Computed values

SevenNet-0 (machine-learned potential) predicts that Mn2FeAl3 in P4/mmm has a bulk modulus of 150 GPa.

r2SCAN+rVV10 gives La5RhS4 in I4/mmm a bulk modulus of 83 GPa.